Calculations on AgCNS (Cm) with PET-MAD-S 1.6 (machine-learned potential) yield a unit cell volume of 184.2 Å³ and a number of formula units Z of 2.
Calculations on Cs₄HoY₃Se₈ (R3̄m) with r2SCAN+rVV10 yield a cell volume V (hexagonal axes, Z = 3) of 1528 Å³.
With r2SCAN+rVV10, we obtain for AuGaBrCl₃ (P1) a volume of the conventional unit cell of 169.8 Å³ and a number of formula units Z of 1.
With PET-MAD-S 1.6 (machine-learned potential), we obtain for Pb6Ge4Se4TeS5 (Pm) a conventional cell volume of 530.0 Å³ and a number of atoms in the cell of 20.
Calculations on HS2IO8 (P21/c) with r2SCAN+rVV10 yield a unit cell volume of 651.4 Å³ and a number of formula units Z of 4.
With PBE+U, we obtain for FeVCrO4 (Imma) a unit cell volume of 315.8 Å³ and a number of formula units Z of 4.
With optB88-vdW, we obtain for BSb (P6₃/mmc) a volume of the conventional unit cell (Z = 2) of 96.24 Å³.
With LDA+U, we obtain for CaPtSn₂Si (I4mm) a unit-cell volume of 217.7 Å³ and a number of formula units Z of 2.
With GGA-PBEsol, we obtain for scheelite-type CaMoO₄ a unit cell volume of 306.3 Å³ and a number of formula units Z of 4.
With r²SCAN, we obtain for CaIrGe (P2₁/c) a unit cell volume (Z = 4) of 239.0 Å³.
Calculations on Hg₂P₂Se₆ (P1̄) with r2SCAN+rVV10 yield a conventional cell volume (10 atoms) of 267.5 Å³ and a volume per atom of 26.75 Å³.
Calculations on SrSeO4 (P21/c) with r2SCAN0 yield a cell volume of 344.4 Å³ and a number of atoms in the cell of 24.
Calculations on Mg₃TiRh₄ (P4/mmm) with GGA-PBEsol yield a volume of the unit cell (Z = 1) of 115.5 Å³ and a volume per atom of 14.44 Å³.
With r²SCAN, we obtain for Li3Sn (R-3m) a unit cell volume (hexagonal axes, 48 atoms) of 860.2 Å³ and a volume per atom of 17.92 Å³.
Calculations on Ba3Sr2Ca (Pm) with GGA-PBEsol yield a unit cell volume of 317.1 Å³ and a number of atoms in the cell of 6.
Calculations on ferroelectric orthorhombic ZrO₂ with MACE-MPA-0 (machine-learned potential) yield a unit cell volume (12 atoms) of 141.8 Å³ and a volume per atom of 11.82 Å³.
With r²SCAN, we obtain for BaAg₂MnS₄ (I222) a unit cell volume (Z = 2) of 366.4 Å³.
Calculations on Hf₁₃TaAs₁₄ (P6₃) with r²SCAN yield a unit cell volume of 1098 Å³ and a number of formula units Z of 2.
Calculations on wurtzite ZnTe (P6₃mc) with PET-OMat-S (machine-learned potential) yield a unit-cell volume of 118.3 Å³ and a number of atoms in the cell of 4.
With r2SCAN+U, we obtain for LiFePO4 (Pnma) a volume of the conventional unit cell (28 atoms) of 290.6 Å³ and a volume per atom of 10.38 Å³.
With r2SCAN+rVV10, we obtain for NaSm₂US₆ (R3) a conventional cell volume (hexagonal axes, Z = 3) of 776.4 Å³ and a volume per atom of 25.88 Å³.
With PET-OMAD-S+D3(BJ) (machine-learned potential), we obtain for WMoSe4 (Pmmn) a unit-cell volume of 225.1 Å³ and a number of formula units Z of 2.
Calculations on CsAuO (Cmcm) with MACE-MPA-0 (machine-learned potential) (remark: doubtful: it relaxed to a cell whose proportions differ from the given one's by over 8%) yield a volume of the unit cell of 402.5 Å³ and a number of formula units Z of 4.
With LDA, we obtain for half-Heusler ScNiBi a unit cell volume of 228.4 Å³ and a number of atoms in the cell of 12.
With MACE-MPA-0 (machine-learned potential), we obtain for Pt₂Pd (Fmmm) a cell volume (Z = 4) of 186.7 Å³.
With AM05, we obtain for SnGe₄C (Cm) a conventional cell volume (Z = 4) of 508.8 Å³.
Calculations on Cs₂KHgH₄F (I4/mcm) with r²SCAN yield a volume of the conventional unit cell (Z = 4) of 803.2 Å³.
Calculations on GeBi₂Se₂Te₂ (I4̄m2) with SevenNet-l3i5 (machine-learned potential) yield a conventional cell volume (Z = 2) of 426.1 Å³.
Calculations on fluorite-type CoSi₂ with r²SCAN yield a cell volume V (Z = 4) of 150.0 Å³.
Calculations on CaBiO₂I (P2₁/m) with r2SCAN+rVV10 yield a volume of the conventional unit cell (10 atoms) of 226.5 Å³.
Calculations on CaLu₂Se₄ (C2/m) with HSEsol yield a volume of the conventional unit cell (14 atoms) of 378.0 Å³.
With mBEEF, we obtain for Nb₃Ru (Fm3̄m) a volume of the conventional unit cell (16 atoms) of 260.2 Å³.